DFT results

According to r2SCAN + SOC, holes in Hf2InC MAX phase [P63/mmc] (remark: The undoped crystal's own electrons and holes change the coefficient by 10 μV/K or more up to 10²¹ per cm³ at 300 K, up to 10²¹ at 600 K and up to 10²¹ at 900 K, and the second set's often at heavier doping and lower temperature too. Those values hang on the overlap, and on giving electrons and holes the same relaxation time. r2SCAN can close a real gap) has a Seebeck coefficient at 600 K and a carrier concentration of 1e+18 cm⁻³ of 4 uV/K, a Seebeck coefficient at 600 K and a carrier concentration of 1e+19 cm⁻³ of 4 uV/K, a Seebeck coefficient at 600 K and a carrier concentration of 1e+20 cm⁻³ of 4 uV/K and a Seebeck coefficient at 600 K and a carrier concentration of 1e+21 cm⁻³ of 5 uV/K.
At the r2SCAN + SOC level, n-type conduction in Y4O4S3 [Amm2] shows a Seebeck coefficient at 600 K and a carrier concentration of 1e+18 cm⁻³ of -611 uV/K, a Seebeck coefficient at 600 K and a carrier concentration of 1e+19 cm⁻³ of -414 uV/K, a Seebeck coefficient at 600 K and a carrier concentration of 1e+20 cm⁻³ of -226 uV/K and a Seebeck coefficient at 600 K and a carrier concentration of 1e+21 cm⁻³ of -73 uV/K.
At the HSE06 + SOC level, n-type conduction in CdCuAgSiTe4 [I-4] shows a Seebeck coefficient at 600 K and a carrier concentration of 1e+18 cm⁻³ of -411 uV/K, a Seebeck coefficient at 600 K and a carrier concentration of 1e+19 cm⁻³ of -241 uV/K and a Seebeck coefficient at 600 K and a carrier concentration of 1e+20 cm⁻³ of -117 uV/K.
According to r2SCAN + SOC, p-type conduction in NbLi7O6 [R3] has a Seebeck coefficient at 600 K and a carrier concentration of 1e+18 cm⁻³ of 774 uV/K, a Seebeck coefficient at 600 K and a carrier concentration of 1e+19 cm⁻³ of 576 uV/K, a Seebeck coefficient at 600 K and a carrier concentration of 1e+20 cm⁻³ of 380 uV/K and a Seebeck coefficient at 600 K and a carrier concentration of 1e+21 cm⁻³ of 205 uV/K.
According to HSE06 + SOC, electrons in Sr2ZnSbP [Cmc21] has a Seebeck coefficient at 600 K and a carrier concentration of 1e+18 cm⁻³ of -542 uV/K, a Seebeck coefficient at 600 K and a carrier concentration of 1e+19 cm⁻³ of -362 uV/K, a Seebeck coefficient at 600 K and a carrier concentration of 1e+20 cm⁻³ of -168 uV/K and a Seebeck coefficient at 600 K and a carrier concentration of 1e+21 cm⁻³ of -34 uV/K.
At the HSE06 + SOC level, holes in Sn3S4 [C2/m] shows a Seebeck coefficient at 600 K and a carrier concentration of 1e+18 cm⁻³ of 531 uV/K, a Seebeck coefficient at 600 K and a carrier concentration of 1e+19 cm⁻³ of 339 uV/K, a Seebeck coefficient at 600 K and a carrier concentration of 1e+20 cm⁻³ of 178 uV/K and a Seebeck coefficient at 600 K and a carrier concentration of 1e+21 cm⁻³ of 86 uV/K.
At the HSE06 + SOC level, holes in Ag2GeTe3 [Cc] shows a Seebeck coefficient at 600 K and a carrier concentration of 1e+18 cm⁻³ of 115 uV/K, a Seebeck coefficient at 600 K and a carrier concentration of 1e+19 cm⁻³ of 328 uV/K, a Seebeck coefficient at 600 K and a carrier concentration of 1e+20 cm⁻³ of 172 uV/K and a Seebeck coefficient at 600 K and a carrier concentration of 1e+21 cm⁻³ of 61 uV/K.
At the HSE06 + SOC level, p-type conduction in HgTl2GeTe4 [I-42m] shows a Seebeck coefficient at 600 K and a carrier concentration of 1e+18 cm⁻³ of -52 uV/K, a Seebeck coefficient at 600 K and a carrier concentration of 1e+19 cm⁻³ of 277 uV/K, a Seebeck coefficient at 600 K and a carrier concentration of 1e+20 cm⁻³ of 130 uV/K and a Seebeck coefficient at 600 K and a carrier concentration of 1e+21 cm⁻³ of 64 uV/K.